Computed values

compound  symmetry  method  unit cell volume [Å³]  number of formula units Z
orthorhombic Ni₄GeSi₃  No. 36  PBEsol  389.8  4